r2SCAN+rVV10 gives ZnTl₃Br₅ (Pnma, #62) (non-spin-polarized) a D_calc of 6.19 g/cm^3 and an energy of cohesion of 2.78 eV atom⁻¹.
r2SCAN+rVV10 predicts that ordered AuI₀.₅Cl₀.₅ (Cmm2, #35) has a D_calc of 8.13 g/cm^3 and an energy of cohesion of 2.76 eV atom⁻¹.
r²SCAN predicts that Ru₂MgSb (P6₃/mmc, #194) has a D_calc of 8.47 g/cm^3, a signed distance to the hull of all other phases (positive above) of 232 meV per atom, an energy of cohesion of 4.25 eV atom⁻¹ and a density of states at the Fermi level of 0.63 per eV per atom.
r²SCAN gives Os₆MoSi (P6̄m2, #187) a D_calc of 18.68 g/cm^3, a signed distance to the hull of all other phases (positive above) of 266 meV per atom, an energy of cohesion of 7.24 eV atom⁻¹ and a density of states at the Fermi level of 1.28 per eV per atom.
r²SCAN predicts that Be₃Ti₄Si₃ (Pmmm, #47) has a D_calc of 3.86 g/cm^3, an energy of cohesion of 5.00 eV atom⁻¹ and a density of states at the Fermi level of 0.39 per eV per atom.
r2SCAN+U gives MnFr₂TeO₆ (P3̄m1, #164) a D_calc of 6.15 g/cm^3 and a signed distance to the hull of all other phases (positive above) of 21 meV per atom.
As measured, InTe (I4/mcm) has a density of 6.29 g/cm³ (298 K). r2SCAN+rVV10 gives indium(II) telluride (P6₃/mmc, #194) a D_calc of 5.65 g/cm^3, a signed distance to the hull of all other phases (positive above) of -41 meV per atom and an energy of cohesion of 3.01 eV atom⁻¹.
r2SCAN+rVV10 gives SrCuP (P63/mmc) a D_calc of 4.93 g/cm^3, a signed distance to the hull of all other phases (positive above) of -125 meV per atom, an energy of cohesion of 4.17 eV atom⁻¹ and a density of states at the Fermi level of 0.05 per eV per atom.
In the lab, CuSr2F6 (P-4b2) shows a density of 4.36 g/cm³ (X-ray density, X-ray powder diffraction). r2SCAN+rVV10 gives CuSr₂F₆ (Cmce, #64) a D_calc of 4.43 g/cm^3, a signed distance to the hull of all other phases (positive above) of 3 meV per atom and an energy of cohesion of 4.96 eV atom⁻¹.
r²SCAN gives Zn2MnPI3 (Pmm2) a D_calc of 4.60 g/cm^3, a signed distance to the hull of all other phases (positive above) of 64 meV per atom and an energy of cohesion of 2.46 eV atom⁻¹.
r²SCAN gives H₃OCoF₃ (R3c, #161) a D_calc of 3.42 g/cm^3, a signed distance to the hull of all other phases (positive above) of 30 meV per atom and an energy of cohesion of 3.80 eV atom⁻¹.
r²SCAN gives Ba3Lu4O9 (R32) a D_calc of 8.06 g/cm^3, a signed distance to the hull of all other phases (positive above) of 8 meV per atom and an energy of cohesion of 6.54 eV atom⁻¹.
r²SCAN predicts that Hf4In5Al (P4/m) has a D_calc of 10.42 g/cm^3, a signed distance to the hull of all other phases (positive above) of 30 meV per atom, an energy of cohesion of 4.37 eV atom⁻¹ and a density of states at the Fermi level of 0.47 per eV per atom.
r²SCAN predicts that Cu₂Y (Imma, #74) has a D_calc of 6.78 g/cm^3, a signed distance to the hull of all other phases (positive above) of -16 meV per atom, an energy of cohesion of 4.21 eV atom⁻¹ and a density of states at the Fermi level of 0.61 per eV per atom.
r²SCAN gives AgNaCl₂ (R3̄m, #166) a D_calc of 3.86 g/cm^3, a signed distance to the hull of all other phases (positive above) of 9 meV per atom and an energy of cohesion of 3.00 eV atom⁻¹.
r2SCAN+rVV10 gives AlCaGeH (P3m1, #156) a D_calc of 3.33 g/cm^3 and an energy of cohesion of 3.65 eV atom⁻¹.
r2SCAN+U predicts that RhNiSr₂O₆ (R3̄, #148) has a D_calc of 5.98 g/cm^3 and a signed distance to the hull of all other phases (positive above) of -9 meV per atom.
r²SCAN gives NiLaAsH (P3m1, #156) a D_calc of 7.13 g/cm^3, a signed distance to the hull of all other phases (positive above) of -30 meV per atom, an energy of cohesion of 4.46 eV atom⁻¹ and a density of states at the Fermi level of 0.35 per eV per atom.
r2SCAN+rVV10 predicts that stannous thiocyanate (P1̄, #2) has a D_calc of 2.86 g/cm^3, a signed distance to the hull of all other phases (positive above) of 360 meV per atom and an energy of cohesion of 4.82 eV atom⁻¹.
r²SCAN predicts that Pd2BeAl (P4/mmm) has a D_calc of 8.12 g/cm^3, a signed distance to the hull of all other phases (positive above) of 47 meV per atom, an energy of cohesion of 4.60 eV atom⁻¹ and a density of states at the Fermi level of 0.34 per eV per atom.
r2SCAN+U predicts that CoCuLi₂O₄ (P2/m, #10) has a D_calc of 5.04 g/cm^3 and a signed distance to the hull of all other phases (positive above) of 15 meV per atom.
r²SCAN predicts that BeBaSi₂O₆ (P2₁/c, #14) has a D_calc of 3.83 g/cm^3, a signed distance to the hull of all other phases (positive above) of 55 meV per atom and an energy of cohesion of 6.33 eV atom⁻¹.
r²SCAN gives BePt₂Gd (Pnma, #62) a D_calc of 14.11 g/cm^3, an energy of cohesion of 5.81 eV atom⁻¹ and a density of states at the Fermi level of 0.38 per eV per atom.
GGA-PBEsol predicts that CsRbF2 (P4/mmm) has a D_calc of 4.351 g/cm^3, a mean distance to the closest neighbouring atom of 2.900 Å, an avg. distance from Cs to its 6 NNs of 2.903 Å and an avg. distance from Rb to its 6 NNs of 2.903 Å.
GGA-PBE gives CoLiF₄ (P2₁/c, #14) a D_calc of 3.48 g/cm^3, a signed distance to the hull of all other phases (positive above) of -3 meV per atom and an energy of cohesion of 4.06 eV atom⁻¹.
r²SCAN gives Al₈ZnAs₉ (I4̄m2, #119) a D_calc of 3.86 g/cm^3, a signed distance to the hull of all other phases (positive above) of 37 meV per atom, an energy of cohesion of 3.66 eV atom⁻¹ and a density of states at the Fermi level of 0.29 per eV per atom.
GGA-PBE gives Pt₂Pd₃RhSi₃ (Amm2, #38) a D_calc of 11.37 g/cm^3, a signed distance to the hull of all other phases (positive above) of 1 meV per atom, an energy of cohesion of 5.34 eV atom⁻¹ and a density of states at the Fermi level of 0.38 per eV per atom.
r²SCAN predicts that BeCaSi (P6̄m2, #187) has a D_calc of 2.24 g/cm^3, an energy of cohesion of 3.89 eV atom⁻¹ and a density of states at the Fermi level of 0.35 per eV per atom.
GGA-PBE predicts that TiAlN₂ (R3̄m, #166) has a D_calc of 4.71 g/cm^3, a signed distance to the hull of all other phases (positive above) of 206 meV per atom, an energy of cohesion of 6.16 eV atom⁻¹ and a density of states at the Fermi level of 0.34 per eV per atom.
r²SCAN predicts that MgNaBN₂ (P4/nmm, #129) has a D_calc of 1.91 g/cm^3, a signed distance to the hull of all other phases (positive above) of 122 meV per atom and an energy of cohesion of 4.52 eV atom⁻¹.
r²SCAN predicts that Cu4TiSe4 (P-43m) has a D_calc of 5.80 g/cm^3, a signed distance to the hull of all other phases (positive above) of 6 meV per atom and an energy of cohesion of 3.95 eV atom⁻¹.
r²SCAN gives RbSc(CN2)2 (R-3m) a D_calc of 3.00 g/cm^3, a signed distance to the hull of all other phases (positive above) of 67 meV per atom and an energy of cohesion of 5.60 eV atom⁻¹.